- YScP2O8 [I-4m2]: DFT-HSE06 (remark: doubtful: it includes the strain energy of another functional's geometry) mixing energy relative to YPO4 and ScPO4 in the I41/amd structure 18.53 meV per atom